Computed values

Calculations on YSc5N6 (space group C2/m) with PBE yield a unit-cell volume (Z = 2) of 288.9 Å³.
Calculations on Ca$_{3}$CdO$_{4}$ (space group Cmmm, no. 65) with r2SCAN yield a unit-cell volume (16 atoms) of 216.6 Å³.